Simulation summary

Formula & Symmetry & System & Theory & γ_surf [J m-2] \\
\hline
monoclinic Th4Ge3N2 & C2/m, monoclinic & (10-1) surface & r2SCAN+rVV10 & 1.3 \\